First-principles data

- PtPd2 (space group P-1): SevenNet-l3i5 (machine-learned potential) cell volume (Z = 2) 92.90 Å³, volume per atom 15.48 Å³
- SiGe5P8 (space group Pm): LDA volume of the unit cell 303.0 Å³, number of formula units Z 1
- Pd4CaSi3 (space group P4/mmm): r²SCAN unit-cell volume (Z = 1) 132.1 Å³, volume per atom 16.51 Å³
- CsRbSr2Bi2 (space group P4mm): PBEsol+D3 unit cell volume 277.9 Å³, number of formula units Z 1